Within r²SCAN, CuGeO3 (#148) is found to have a volume of the unit cell (hexagonal axes) of 1534 Å³ and a number of atoms in the cell of 90.
Within r²SCAN, Cs4AgAuF (P21/m) is found to have a cell volume (14 atoms) of 693.0 Å³.
LaOsSi3 (#107) was studied in optPBE-vdW, where its cell volume (Z = 2) equals 187.9 Å³ and its volume per atom equals 18.79 Å³.
Within HSE06, Li2O3Pd (#12) is found to have a unit cell volume of 214.1 Å³, a number of atoms in the cell of 24 and a volume per atom of 8.920 Å³.